DFT results

Crystal & Space group & Method & Spectral reflectance R(λ) at 450 nm [%] & Spectral reflectance R(λ) at 550 nm [%] & Spectral reflectance R(λ) at 633 nm [%] & Spectral reflectance R(λ) at 650 nm [%] \\
\hline
La$_3$Pd$_4$ & Cmcm, orthorhombic & r²SCAN & 41 & 43 & 51 & 51 \\
Ru2MnSn & Fm-3m & r²SCAN & 50 & 49 & 52 & 52 \\
CrB-type NdGa & - & r²SCAN & 43 & 42 & 43 & 43 \\
CaLa6In5 & Immm & r²SCAN & 54 & 57 & 58 & 58 \\
Na$_3$AuIn$_2$ & Fd-3m, cubic & r²SCAN & 53 & 54 & 65 & 66 \\
Ti$_3$BiH & Pm-3m, cubic & r²SCAN & 48 & 54 & 53 & 53 \\
La$_2$Ir$_4$AlSi$_3$ & P-4m2, tetragonal & r²SCAN & 44 & 45 & 50 & 52 \\
Hf$_4$CuSi & P4/mcc, tetragonal & r²SCAN & 47 & 54 & 54 & 54 \\